{"compound": "GaZn₃La", "space_group": "I4mm, tetragonal", "method": "r2SCAN meta-GGA", "imaginary part of the interband dielectric function at 0.5 eV": 35, "imaginary part of the interband dielectric function at 0.75 eV": 31, "imaginary part of the interband dielectric function at 1 eV": 25, "imaginary part of the interband dielectric function at 1.25 eV": 23, "imaginary part of the interband dielectric function at 1.5 eV": 18, "imaginary part of the interband dielectric function at 2 eV": 20}
{"compound": "Mg5PdAl", "space_group": "P4/mmm", "method": "DFT (PBEsol)", "lowest zone-center optical phonon frequency (negative if imaginary) [cm^-1]": 122.6, "ρ_ph(300 K) in the ab plane [uOhm cm]": 6.343, "phonon-limited electrical resistivity ρ_c at 300 K [uOhm cm]": 7.897, "λ_ep": 0.243, "average distance an electron travels between collisions at 300 K [nm]": 19.75}
{"compound": "FeB-type lanthanum monosilicide", "method": "r2SCAN meta-GGA", "D_calc [g/cm³]": 5.35, "signed distance to the hull of all other phases (positive above) [meV per atom]": -28, "atomisation energy per atom [eV per atom]": 5.10, "DOS at E_F [per eV per atom]": 0.70, "observed": "density 5.386 g/cm³ (orthorhombic, X-ray density)"}
{"compound": "TlI(010) (Cmcm) with a Cu₂ZnSiTe₄(110) (I-42m) overlayer", "method": "r2SCAN+rVV10 with HSE06 band edges", "band offset VBM(Cu₂ZnSiTe₄) − VBM(TlI) [eV]": 1.05, "band offset CBM(Cu₂ZnSiTe₄) − CBM(TlI) [eV]": -0.319}
{"compound": "ThTbC (0001)", "space_group": "R3m, rhombohedral", "method": "r2SCAN+D4", "surface energy σ [J/m²]": 0.9}
{"compound": "AlIn₂Sb₃", "space_group": "I-4m2, tetragonal", "system": "holes in the valence band", "method": "HSE06 with spin–orbit coupling", "S (600 K, doping 1e+18 cm⁻³) [μV K⁻¹]": 497, "S (600 K, doping 1e+19 cm⁻³) [μV K⁻¹]": 306, "S (600 K, doping 1e+20 cm⁻³) [μV K⁻¹]": 142}
{"compound": "ordered PbZr₀.₆Ti₀.₄O₃", "space_group": "Cm, monoclinic", "method": "HSE06 with spin-orbit coupling where it matters, at 300 K", "HSE06 hole DOS mass [mₑ]": 1.00}
{"compound": "Pd₇Se₂(10-1) (P2₁/c) covered by MgCu₂(100) (Fd-3m)", "method": "r2SCAN+rVV10", "interface separation energy [J/m²]": 3.06, "smallest cross-interface atomic separation [Å]": 2.37, "Φ(MgCu₂) − Φ(Pd₇Se₂) [eV]": -1.33}
{"compound": "Cu₃GeTe₂", "space_group": "P6₃/mmc, hexagonal", "method": "r2SCAN meta-GGA", "total magnetic moment per atom [μB/atom]": 0.0}
{"compound": "YLa₅N₆", "space_group": "C2/m, monoclinic", "system": "holes in the valence band", "method": "r2SCAN with spin–orbit coupling", "remark": "The undoped crystal's own electrons and holes change the coefficient by 10 μV/K or more up to 10¹⁸ per cm³ at 300 K, up to 10²⁰ at 600 K and up to 10²⁰ at 900 K, and the second set's often at heavier doping and lower temperature too. Those values, of which some even have their sign reversed, hang on the gap, and on giving electrons and holes the same relaxation time. r2SCAN usually makes a gap too narrow. HSE06 gives these bands a gap of 0.74 eV", "S (600 K, doping 1e+18 cm⁻³) [μV K⁻¹]": -134, "S (600 K, doping 1e+19 cm⁻³) [μV K⁻¹]": 36, "S (600 K, doping 1e+20 cm⁻³) [μV K⁻¹]": 293, "S (600 K, doping 1e+21 cm⁻³) [μV K⁻¹]": 149}
{"compound": "zinc tellurite", "space_group": "Pbca, orthorhombic", "method": "r2SCAN meta-GGA", "wavenumber ν̃ of the most intense IR line [cm^-1]": 643, "intensity of the strongest IR band [km/mol]": 501, "total IR intensity [km/mol]": 2979, "maximum polar-mode LO frequency ω_LO [cm^-1]": 783}
{"compound": "PON", "space_group": "Cmcm", "method": "DD-r2SCANH", "DD-r2SCANH minimum direct gap minus fundamental gap [eV]": 0.70}
{"compound": "VBi₂₅O₄₀", "space_group": "C2, monoclinic", "method": "HSE06 hybrid DFT", "computed band-gap energy [eV]": 3.0}
{"compound": "Li3FeF6", "space_group": "Pna21", "system": "at 300 K", "method": "r2SCAN+U", "lattice component of thermal conductivity (κ_l) [W/m·K]": 2.0, "isotopically pure lattice thermal conductivity [W/m·K]": 2.0, "κ_L at 100 nm grain size [W/m·K]": 1.8, "thermal diffusivity of the lattice [mm²/s]": 0.58, "isochoric heat capacity Cv [MJ/(m³ K)]": 3.38, "heat-capacity-weighted anharmonic phonon linewidth as a percentage of frequency": 6.7}
{"compound": "cadmium monosulfide", "space_group": "R3m, rhombohedral", "method": "r2SCAN+rVV10", "vibrational contribution to the free energy at 50 K [meV per atom]": 31, "vibrational contribution to the free energy at 100 K [meV per atom]": 25, "vibrational contribution to the free energy at 200 K [meV per atom]": 3, "vibrational contribution to the free energy at 298 K [meV per atom]": -30, "vibrational contribution to the free energy at 600 K [meV per atom]": -174, "vibrational contribution to the free energy at 1000 K [meV per atom]": -423}
{"compound": "ScPd4Au3", "space_group": "I4/mmm", "method": "r2SCAN meta-GGA", "absorption cross section per unit volume of a small sphere in water from 400 to 700 nm [μm²/μm³]": 14, "absorption cross section per unit volume of a small sphere in water from 700 to 1350 nm [μm²/μm³]": 4.0}